Mn3IrTe8 in R-3m was studied in r²SCAN+SOC, where its Ir orbital moment for magnetization along the c axis equals 0.034 μ_B and its orbital moment per Mn atom (M ∥ a) equals 0.051 μ_B.